First-principles data

Task: estimate the r2SCAN result for KPb2F5 [Cmcm].
Answer: distance to the next valence band 0.15 eV